{"compound": "ZrPN₃", "space_group": "C2/c", "method": "r2SCAN meta-GGA", "shear modulus [GPa]": 111, "E-modulus [GPa]": 282, "Poisson's ratio": 0.27, "crystal density [g/cm^3]": 4.94, "inverse volume compressibility [GPa]": 196, "Ranganathan–Ostoja-Starzewski anisotropy index": 0.88}